Simulation summary

Task: estimate the r2SCAN+U result for tetragonal CaVSi4O10 [P4/ncc].
Answer: electron DOS effective mass 22 mₑ, N_c at 300 K 2.6e+21 cm^-3, splitting between the lowest CB and the next like-spin CB 0.00 eV, density of states effective mass of holes 22 mₑ, valence band effective density of states N_v at 300 K 2.6e+21 cm^-3 and energy separation to the next valence band of the same spin 0.00 eV